{"formula": "cubic aluminum phosphide", "xc": "PBEsol", "net magnetic moment per formula unit [μB]": 0.00}
{"formula": "NbVCo3Cu3", "sg": "P-4m2", "xc": "PBE", "remark": "another spin order may be lower", "net magnetic moment per formula unit [μB]": 1.62}